Calculated properties

PtSi/Si(111), with Sb segregation; r2SCAN with HSE06 band edges (remark: this method failed its lab check); electron barrier height 0.44 eV; hole barrier height 0.68 eV
Fm-3m Na2Se(111) on R-3m CdCN2(11-20); r2SCAN+rVV10; work of separation 0.493 J m⁻²; d<sub>min</sub> (film–substrate) 2.36 Å; interface dipole (ID) -0.878 eV
Ag3 Ga2 Mg2 [C2/m, monoclinic]; r2SCAN; ⟨V<sub>Bader</sub>⟩(Mg) 7.3 Å3; ⟨V<sub>Bader</sub>⟩(Ag) 21.8 Å3; ⟨V<sub>Bader</sub>⟩(Ga) 25.2 Å3
Al2 Cu3 O18 Se6 [P2<sub>1</sub>/c, monoclinic]; r2SCAN; magnetic moment 0.0 μB per atom
palladium(IV) fluoride [Fdd2, orthorhombic], +2.4% biaxial strain in the (001) plane, other dimensions held; PBEsol (remark: doubtful); low-frequency dielectric constant 6
Sr3GeO [Pnma], (010) surface; r2SCAN+rVV10 (remark: may be polar); surface formation energy 1.0 J m⁻²
Ca2LaNbO6 [R3], +1% biaxial strain in the (0001) plane; r2SCAN (remark: without LO-TO splitting); highest phonon wavenumber at q = 0 (without LO–TO splitting) 716 cm^-1
Fe1 Pd5 [Cmmm, orthorhombic]; r2SCAN (remark: without LO-TO splitting); highest phonon wavenumber at q = 0 (without LO–TO splitting) 218 cm^-1